Simulation summary

Calculations on migration of the Cl_{S}–V_{S} pair in zinc-blende ZnS (charge state +3) with RPA+ on HSE06's orbitals (remark: The guest and the vacancy have formal charges of one sign, so they may repel, and be kept together only by the definition; this method missed its lab check) yield a migration energy for three-dimensional diffusion of 1.49 eV.
Calculations on vacancy-mediated Rb self-diffusion in rock-salt RbF (charge state -1) with CCSD(T) embedded in RPA+ yield an E_m (shortest jump, 3.99 Å) of 0.74 eV.
With RPA+ on HSE06's orbitals, we obtain for migration of the Ge_{C}–V_{C} pair in diamond-cubic C (charge state -2) (remark: HSE06's own value at that k-point differs by 0.53 eV from that with the cell's usual sampling, so the defect's levels disperse or its state differs; this method missed its lab check) a migration energy for three-dimensional diffusion of 8.44 eV.
Calculations on Fe migration by the interstitial mechanism in Ga2O3 (C2/m) (β-phase, charge +3, unpaired electrons: 5) with HSE06 hybrid DFT yield a ΔE_m ([0 1 0] direction) of 0.66 eV.
Calculations on C migration by the interstitial mechanism in Ti (P63/mmc) (hcp) with r2SCAN meta-GGA yield a 2D migration barrier in the (0 0 1) plane of 1.98 eV and an upper-bound migration barrier for 3D percolation of 2.06 eV.
Calculations on migration of the Ga_{In}–V_{In} pair in bixbyite In2O3 (charge state -3) with HSE06 hybrid DFT (remark: this method missed its lab check) yield a migration energy for three-dimensional diffusion of 1.91 eV.
With HSE06 on a learned potential's paths, we obtain for Cd migration by the vacancy mechanism in chalcopyrite CdSnP2 (I-42d) (charge: 2, path: the easiest) an E_m of 1.13 eV.
With HSE06 hybrid DFT, we obtain for interstitial Ga diffusion in θ-Al2O3 (C2/m) (charge state +3) a ΔE_m ([0 1 0] direction) of 0.67 eV.
Calculations on La migration by the interstitial mechanism in La3YO6 (R-3) (charge: 3, path: the easiest) with r2SCAN on a learned potential's paths yield an E_m of 1.29 eV.
With HSE06 hybrid DFT, we obtain for C migration by the interstitial mechanism in SiGe (F-43m) (ordered zinc-blende, charge 0) a migration barrier in all three dimensions of 0.89 eV.
Calculations on Ni migration by the interstitial mechanism in Ni2SiO4 (Pnma) (charge: 2, path: the easiest) with r2SCAN+U on a learned potential's paths yield an E_m of 0.83 eV.
Calculations on interstitial Ag diffusion in hexagonal La2O3 (charge state +1) with RPA+ on HSE06's orbitals (remark: this method missed its lab check) yield a migration energy barrier E_m within the (0 0 1) plane of 1.05 eV.
With r2SCAN on a learned potential's paths, we obtain for vacancy-mediated Li self-diffusion in hexagonal Li2O2 (P63/mmc) (ion charge: 1, path: the easiest) an E_m of 0.39 eV.
With r2SCAN on a learned potential's paths, we obtain for interstitial Se diffusion in CoTa8Se8 (Pnma) (path: the easiest) an E_m of 0.45 eV.
With RPA+ on r2SCAN's orbitals, we obtain for interstitial S diffusion in α-quartz GeO2 (charge state +2) (remark: this method missed its lab check) a migration energy for three-dimensional diffusion of 1.18 eV.
With HSE06 hybrid DFT, we obtain for interstitial C diffusion in anatase TiO2 (I41/amd) (charge state +4) a migration barrier in all three dimensions of 1.27 eV.
Calculations on interstitial H diffusion in tetragonal SrTiO3 (charge state +1) with r2SCAN meta-GGA (remark: this method missed its lab check) yield a migration energy for three-dimensional diffusion of 0.34 eV.
With RPA+ on r2SCAN's orbitals, we obtain for migration of the Ga_{Y}–V_{Y} pair in bixbyite Y2O3 (charge state -3) (remark: this method missed its lab check) a migration energy for three-dimensional diffusion of 2.41 eV.
With r2SCAN on a learned potential's paths, we obtain for As migration by the interstitial mechanism in Si2BAs (I-42d) (path: the easiest) an E_m of 0.83 eV.
With HSE06 hybrid DFT, we obtain for interstitial vanadium diffusion in ordered crystalline InGaZnO4 (P2/m) (charge state +2, unpaired electrons: 3) (remark: In r2SCAN a form with the displaced host atom further from the guest, or the host further rearranged, lies up to 0.3 eV below the lowest compact form; At the lowest form or the saddle a carrier is only weakly bound, and spreads over much of the supercell) a ΔE_m ([0 1 0] direction) of 0.99 eV.
With RPA+ on r2SCAN's orbitals, we obtain for interstitial Be diffusion in zinc-blende ZnTe (charge state +2) (remark: this method missed its lab check) a migration energy for three-dimensional diffusion of 0.87 eV.
With RPA+ on r2SCAN's orbitals, we obtain for migration of the Sc_{Ga}–V_{Ga} pair in wurtzite GaN (charge state -3) (remark: this method missed its lab check) a migration energy barrier E_m within the (0 0 1) plane of 2.28 eV.
With HSE06 hybrid DFT, we obtain for interstitial Cu diffusion in monoclinic ZrO2 (P21/c) (charge state +2, unpaired electrons: 1) a migration barrier in all three dimensions of 2.87 eV.
Calculations on interstitial Ca diffusion in rhombohedral LaAlO3 (R-3c) (charge state +2) with HSE06 hybrid DFT yield a ΔE_m ([1 2 -1] direction) of 1.22 eV.